Simulation summary

Compound; Theory; Cell volume V [Å³]; Number of formula units Z
cubic Cs₂KMnF₆; DFT-PBE; 779.2; 4